Computed values

With r2SCAN meta-GGA, we obtain for the (1 0 1) surface plane of PrAg8Al4 intermetallic (space group I4/mmm) (remark: on the PrAg2Al2 side of (101), next to Al and Pr) a dissociative chemisorption energy of H2 with fragments on neighbouring sites at the r²SCAN level of -0.90 eV.